- BiZrHf<sub>2</sub> (No. 11): r2SCAN PDOS(E<sub>F</sub>) of hafnium 5d orbitals per eV per atom of Hf 0.84, PDOS(E<sub>F</sub>) of zirconium 4d orbitals per eV per atom of Zr 1.22, PDOS(E<sub>F</sub>) of bismuth 6s orbitals per eV per atom of Bi 0.014, PDOS(E<sub>F</sub>) of bismuth 6p orbitals per eV per atom of Bi 0.12
- InAuZrMg (No. 47): r2SCAN PDOS(E<sub>F</sub>) of zirconium 4d orbitals per eV per atom of Zr 1.37, PDOS(E<sub>F</sub>) of gold 5d orbitals per eV per atom of Au 0.14, PDOS(E<sub>F</sub>) of indium 5s orbitals per eV per atom of In 0.015, PDOS(E<sub>F</sub>) of indium 5p orbitals per eV per atom of In 0.24
- PdTl2 (I4/mcm): r2SCAN PDOS(E<sub>F</sub>) of palladium 4d orbitals per eV per atom of Pd 0.25, PDOS(E<sub>F</sub>) of thallium 6s orbitals per eV per atom of Tl 0.087, PDOS(E<sub>F</sub>) of thallium 6p orbitals per eV per atom of Tl 0.36
- MgAg4Al2 (I4/mmm): r2SCAN PDOS(E<sub>F</sub>) of silver 4d orbitals per eV per atom of Ag 0.034, PDOS(E<sub>F</sub>) of aluminum 3p orbitals per eV per atom of Al 0.27
- La8IrPt2C (P2/m): r2SCAN PDOS(E<sub>F</sub>) of lanthanum 5d orbitals per eV per atom of La 1.04, PDOS(E<sub>F</sub>) of lanthanum 4f orbitals per eV per atom of La 0.096, PDOS(E<sub>F</sub>) of iridium 5d orbitals per eV per atom of Ir 0.19, PDOS(E<sub>F</sub>) of platinum 5d orbitals per eV per atom of Pt 0.10, PDOS(E<sub>F</sub>) of carbon 2p orbitals per eV per atom of C 0.18
- Mo<sub>13</sub>W<sub>3</sub> (No. 38): r2SCAN PDOS(E<sub>F</sub>) of tungsten 5d orbitals per eV per atom of W 0.35, PDOS(E<sub>F</sub>) of molybdenum 4d orbitals per eV per atom of Mo 0.44
- Pd<sub>2</sub>CaGeSi (No. 129): r2SCAN PDOS(E<sub>F</sub>) of calcium 3d orbitals per eV per atom of Ca 0.36, PDOS(E<sub>F</sub>) of palladium 4d orbitals per eV per atom of Pd 0.28, PDOS(E<sub>F</sub>) of germanium 4s orbitals per eV per atom of Ge 0.078, PDOS(E<sub>F</sub>) of germanium 4p orbitals per eV per atom of Ge 0.43, PDOS(E<sub>F</sub>) of silicon 3p orbitals per eV per atom of Si 0.58
- ScSmSi (No. 139): r2SCAN PDOS(E<sub>F</sub>) of samarium 5d orbitals per eV per atom of Sm 0.49, PDOS(E<sub>F</sub>) of scandium 3d orbitals per eV per atom of Sc 0.80, PDOS(E<sub>F</sub>) of silicon 3p orbitals per eV per atom of Si 0.11
- Al<sub>2</sub>InPd<sub>5</sub> (No. 139): r2SCAN PDOS(E<sub>F</sub>) of palladium 4d orbitals per eV per atom of Pd 0.24, PDOS(E<sub>F</sub>) of indium 5s orbitals per eV per atom of In 0.14, PDOS(E<sub>F</sub>) of indium 5p orbitals per eV per atom of In 0.29, PDOS(E<sub>F</sub>) of aluminum 3p orbitals per eV per atom of Al 0.39
- In<sub>2</sub>MgCa (No. 62): r2SCAN PDOS(E<sub>F</sub>) of calcium 3d orbitals per eV per atom of Ca 0.36, PDOS(E<sub>F</sub>) of indium 5s orbitals per eV per atom of In 0.090, PDOS(E<sub>F</sub>) of indium 5p orbitals per eV per atom of In 0.32
- Ga<sub>3</sub>ZnMg<sub>4</sub> (No. 123): r2SCAN PDOS(E<sub>F</sub>) of zinc 3d orbitals per eV per atom of Zn 0.006, PDOS(E<sub>F</sub>) of gallium 4s orbitals per eV per atom of Ga 0.10, PDOS(E<sub>F</sub>) of gallium 4p orbitals per eV per atom of Ga 0.45
- BiGaBa (No. 186): r2SCAN+rVV10 PDOS(E<sub>F</sub>) of barium 5d orbitals per eV per atom of Ba 0.051, PDOS(E<sub>F</sub>) of gallium 4s orbitals per eV per atom of Ga 0.026, PDOS(E<sub>F</sub>) of gallium 4p orbitals per eV per atom of Ga 0.047, PDOS(E<sub>F</sub>) of bismuth 6s orbitals per eV per atom of Bi 0.011, PDOS(E<sub>F</sub>) of bismuth 6p orbitals per eV per atom of Bi 0.093